Computed values

r2SCAN+rVV10 run on AlO6SbSi (Pnc2) finished: volume per atom = 9 Å³/atom
DFT (r2SCAN) run on AlHfZr2 (P4/mmm) finished: real part of the dielectric function at 633 nm = -4.0, optical dielectric constant (imaginary part, 633 nm) = 23